DFT results

Ba₂PdBi₅ in I4mm / r2SCAN+rVV10 / (ρλ)_max (worst transport axis) 35.2 ×10⁻¹⁶ Ω m²
titanium trisulphide (TiS₃) in P2₁/m / GW (G0W0 from r2SCAN) / calculated largest eigenvalue gap in the neighborhood of the Fermi level 1.118 eV / calculated HOMO-LUMO gap 1.118 eV; vs measured: band gap 1.3 eV
CdMn₂NAs in Cmcm / r2SCAN (remark: doubtful: it relaxed to a cell whose proportions differ from the given one's by over 8%) / lowest optical phonon frequency at Γ (imaginary shown as negative) -179.9 1/cm
Sc₆Co₂Au in Immm / r2SCAN / modulus of the Co atomic spin moment with SO coupling 0.67 μB
ordered Mg₀.₅Cd₀.₅O in R3̄m, +0.8% biaxial strain in the (0001) plane / HSE06 / calculated smallest direct gap 3.358 eV
Ba₂ZnSi₂O₇ in C2/c / HSE06+D3 (remark: of the electrons alone, at long wavelengths) / refractive index 1.70 / linear birefringence 0.0243
Rb₂Au₃In in Pmma / G0W0 from r2SCAN / excited-electron lifetime at 2 eV from one-shot GW 7.9 fs / inelastic mean free path (IMFP) of 2 eV electrons from G₀W₀ 3.6 nm / inelastic mean free path (IMFP) of 5 eV electrons from G₀W₀ 1.0 nm / hot-hole lifetime at 2 eV (G0W0) 8.3 fs / G0W0 hole inelastic mean free path at 2 eV 2.8 nm
Cu₂AuPS₄ in I4̄2m / r2SCAN / average volume per atom 18.3 Å^3/atom
Pd₂ZnAl₂ in P4/mbm / r2SCAN / real relative permittivity (n² − k²) at 633 nm 2.6 / imaginary dielectric function ε_2(633 nm) 30
ordered SrCdSi₀.₅Ge₀.₅ in P4mm / HSE06 / calculated band-gap energy 0.00 eV
LiCu₂TaSe₄ in P4̄2m, Hf at the Ta position / the study of a defect (r2SCAN, against HSE06's band edges) / defect formation energy E_f (E_F at midgap, most favorable chemical potentials) 1.13 eV
Sr₆PdPt in Amm2 / r2SCAN+rVV10 / unscreened free-carrier plasma energy ħω_p 2.00 eV / minimum Drude plasma frequency over polarization directions 1.59 eV / ħω of the lowest plasmon 5.91 eV / LSPR quality factor −ε′/ε″ (λ = 633 nm) 0.87 / opaque-surface solar absorptance α_sol 40 % / T_vis of a 10 nm film 52 %
C₁₀H₁₀BiN₁₁ in Cmc2₁ / r2SCAN+rVV10 / E above hull 345 meV/atom / E_coh 4.70 eV atom⁻¹ / calculated density 2.30 g cm⁻³ / DFT+SOC formation energy 0.177 eV atom⁻¹
BiCd₂FeO₆ in P2₁/c / r2SCAN+U / total magnetic moment per atom 0.00 μB per atom
amorphous-SiO₂/mostly crystalline HfO₂ interface with an oxide layer of Sn at a dose of 3.6×10¹⁴ cations per cm² / r2SCAN with HSE06's opening (remark: a learned potential made the glass; this method failed its lab check) / calculated band gap E_g of the slab 3.842 eV
Ca₂Ag₇Al₃ in P2/m / r2SCAN / ε″ (interband, 0.5 eV) 77 / ε″ (interband, 0.75 eV) 52 / ε″ (interband, 1 eV) 29 / ε″ (interband, 1.25 eV) 18 / ε″ (interband, 1.5 eV) 12 / ε″ (interband, 2 eV) 8.1
magnesium dodecahydrododecaborate (MgB₁₂H₁₂) in Cc / r2SCAN+rVV10 / b-axis hole effective mass 1.8 m₀ / hole effective mass at 20° from the normal to the ab plane 2.0 m₀ / hole band mass in a direction inclined at 20° to [100] 5.1 m₀
monoclinic MoTe₂(001)/tetragonal TeO₂(101) interface / r2SCAN+rVV10 / minimum atom–atom distance between film and substrate 3.27 angstrom / dipole-induced potential shift at the interface -0.09 eV
m-hafnium(IV) oxide, Sc-Si pair (Sc(Hf)–Si(Hf)) / HSE06 (remark: some electrons of Sc_Hf–Si_Hf(-3) may be the host's own) / E(2−/3−) - E_VBM 5.30 eV / E_CBM - E(2−/3−) 0.39 eV
Pd₂Cu₂As in C2/c / r2SCAN / spectral reflectance R(λ) at 450 nm 51 % / spectral reflectance R(λ) at 550 nm 57 % / spectral reflectance R(λ) at 633 nm 57 % / spectral reflectance R(λ) at 650 nm 57 %
LaSi₅(100) surface in C2/m, top layer Si, then Si and Si / r2SCAN / surface energy per unit area 0.74 J/m^2
DyFe₄Si₂ in Pnnm / r2SCAN / average Bader volume per Dy atom 15.3 Å3 / average Bader volume per Fe atom 12.7 Å3 / average Bader volume per Si atom 16.5 Å3
Ba₃AsP₂ in P6̄2m / strained cells' stresses (r2SCAN+rVV10) / longitudinal elastic constant c_l (input to AMSET) 64 GPa
CsB₇O₁₀(OH)₂ in C2/c / r2SCAN with spin–orbit coupling / magnitude of the valence-band spin splitting 0.00 meV / α (VB spin splitting) 0.00 eV Å / CB spin splitting 0.00 meV / spin-splitting parameter α of the conduction band 0.00 eV Å